DFT results

Q: What does r2SCAN meta-GGA give for Y12Pd6Al [Im-3] (remark: metallic, and in good metals electrons carry most of the heat)?
A: The ratio of bulk to shear moduli (K/G) is 2.57, the longitudinal wave speed c<sub>L</sub> is 4.04 km/s, the transverse acoustic velocity is 2.04 km/s, the average sound velocity is 2.29 km/s, the θ<sub>Debye</sub> is 231 K and the amorphous limit of the lattice thermal conductivity is 0.52 W/m·K.

Q: What does r2SCAN+rVV10 give for Ba2CaYTe4 [P2/m] (remark: metallic, and in good metals electrons carry most of the heat)?
A: The ratio of bulk to shear moduli (K/G) is 1.74, the longitudinal wave speed c<sub>L</sub> is 3.76 km/s, the transverse acoustic velocity is 2.15 km/s, the average sound velocity is 2.38 km/s, the θ<sub>Debye</sub> is 215 K and the amorphous limit of the lattice thermal conductivity is 0.41 W/m·K.

Q: What does r2SCAN meta-GGA give for Zr<sub>2</sub>Fe<sub>3</sub>Al [No. 166] (remark: metallic, and in good metals electrons carry most of the heat)?
A: The ratio of bulk to shear moduli (K/G) is 1.78, the longitudinal wave speed c<sub>L</sub> is 5.79 km/s, the transverse acoustic velocity is 3.28 km/s, the average sound velocity is 3.65 km/s, the θ<sub>Debye</sub> is 437 K and the amorphous limit of the lattice thermal conductivity is 1.1 W/m·K.

Task: estimate the r2SCAN+rVV10 result for Cs<sub>3</sub>TlAu<sub>6</sub>S<sub>5</sub> [No. 157].
Answer: ratio of bulk to shear moduli (K/G) 2.46, longitudinal wave speed c<sub>L</sub> 1.90 km/s, transverse acoustic velocity 0.97 km/s, average sound velocity 1.09 km/s, θ<sub>Debye</sub> 103 K and amorphous limit of the lattice thermal conductivity 0.22 W/m·K

Task: estimate the r2SCAN meta-GGA result for AgCuPd<sub>2</sub>F<sub>8</sub> [No. 2] (remark: metallic, and in good metals electrons carry most of the heat).
Answer: ratio of bulk to shear moduli (K/G) 3.60, longitudinal wave speed c<sub>L</sub> 3.67 km/s, transverse acoustic velocity 1.65 km/s, average sound velocity 1.86 km/s, θ<sub>Debye</sub> 234 K and amorphous limit of the lattice thermal conductivity 0.69 W/m·K

Q: What does r2SCAN meta-GGA give for Ti<sub>5</sub>C<sub>4</sub>N [No. 71] (remark: metallic, and in good metals electrons carry most of the heat)?
A: The ratio of bulk to shear moduli (K/G) is 1.29, the longitudinal wave speed c<sub>L</sub> is 10.5 km/s, the transverse acoustic velocity is 6.47 km/s, the average sound velocity is 7.14 km/s, the θ<sub>Debye</sub> is 986 K and the amorphous limit of the lattice thermal conductivity is 2.8 W/m·K.

Q: What does r2SCAN+rVV10 give for CuMnInSe<sub>3</sub> [No. 8]?
A: The ratio of bulk to shear moduli (K/G) is 3.18, the longitudinal wave speed c<sub>L</sub> is 4.01 km/s, the transverse acoustic velocity is 1.89 km/s, the average sound velocity is 2.12 km/s, the θ<sub>Debye</sub> is 218 K and the amorphous limit of the lattice thermal conductivity is 0.52 W/m·K.

Task: estimate the r2SCAN meta-GGA result for LaNi5P3 [Cmcm] (remark: metallic, and in good metals electrons carry most of the heat).
Answer: ratio of bulk to shear moduli (K/G) 2.23, longitudinal wave speed c<sub>L</sub> 6.19 km/s, transverse acoustic velocity 3.28 km/s, average sound velocity 3.67 km/s, θ<sub>Debye</sub> 460 K and amorphous limit of the lattice thermal conductivity 1.3 W/m·K

Q: What does r2SCAN meta-GGA give for Ca<sub>6</sub>PdZn<sub>5</sub> [No. 65] (remark: metallic, and in good metals electrons carry most of the heat)?
A: The ratio of bulk to shear moduli (K/G) is 1.85, the longitudinal wave speed c<sub>L</sub> is 4.18 km/s, the transverse acoustic velocity is 2.34 km/s, the average sound velocity is 2.61 km/s, the θ<sub>Debye</sub> is 270 K and the amorphous limit of the lattice thermal conductivity is 0.60 W/m·K.

Task: estimate the r2SCAN meta-GGA result for BaF<sub>3</sub> [No. 166].
Answer: ratio of bulk to shear moduli (K/G) 2.46, longitudinal wave speed c<sub>L</sub> 4.47 km/s, transverse acoustic velocity 2.30 km/s, average sound velocity 2.57 km/s, θ<sub>Debye</sub> 310 K and amorphous limit of the lattice thermal conductivity 0.83 W/m·K

Task: estimate the r2SCAN meta-GGA result for Ba<sub>3</sub>Sr<sub>2</sub>Ca<sub>4</sub> [No. 12] (remark: metallic, and in good metals electrons carry most of the heat).
Answer: ratio of bulk to shear moduli (K/G) 1.73, longitudinal wave speed c<sub>L</sub> 2.88 km/s, transverse acoustic velocity 1.64 km/s, average sound velocity 1.83 km/s, θ<sub>Debye</sub> 144 K and amorphous limit of the lattice thermal conductivity 0.24 W/m·K

Q: What does r2SCAN meta-GGA give for Pd<sub>2</sub>CuSn<sub>4</sub> [No. 166] (remark: metallic, and in good metals electrons carry most of the heat)?
A: The ratio of bulk to shear moduli (K/G) is 3.04, the longitudinal wave speed c<sub>L</sub> is 3.94 km/s, the transverse acoustic velocity is 1.88 km/s, the average sound velocity is 2.12 km/s, the θ<sub>Debye</sub> is 230 K and the amorphous limit of the lattice thermal conductivity is 0.57 W/m·K.

Task: estimate the r2SCAN meta-GGA result for ScSi4B18C [C2/m].
Answer: ratio of bulk to shear moduli (K/G) 1.20, longitudinal wave speed c<sub>L</sub> 12.2 km/s, transverse acoustic velocity 7.65 km/s, average sound velocity 8.42 km/s, θ<sub>Debye</sub> 1180 K and amorphous limit of the lattice thermal conductivity 3.4 W/m·K

Task: estimate the r2SCAN meta-GGA result for ScGeSbO<sub>6</sub> [No. 102].
Answer: ratio of bulk to shear moduli (K/G) 1.88, longitudinal wave speed c<sub>L</sub> 8.05 km/s, transverse acoustic velocity 4.49 km/s, average sound velocity 5.00 km/s, θ<sub>Debye</sub> 672 K and amorphous limit of the lattice thermal conductivity 1.9 W/m·K

Task: estimate the r2SCAN meta-GGA result for Ti<sub>6</sub>MnCo<sub>5</sub> [No. 71] (remark: metallic, and in good metals electrons carry most of the heat).
Answer: ratio of bulk to shear moduli (K/G) 1.81, longitudinal wave speed c<sub>L</sub> 6.48 km/s, transverse acoustic velocity 3.65 km/s, average sound velocity 4.06 km/s, θ<sub>Debye</sub> 511 K and amorphous limit of the lattice thermal conductivity 1.4 W/m·K

Q: What does r2SCAN+rVV10 give for C14H21NO4 [P-1]?
A: The ratio of bulk to shear moduli (K/G) is 2.35, the longitudinal wave speed c<sub>L</sub> is 3.72 km/s, the transverse acoustic velocity is 1.94 km/s, the average sound velocity is 2.17 km/s, the θ<sub>Debye</sub> is 319 K and the amorphous limit of the lattice thermal conductivity is 1.0 W/m·K.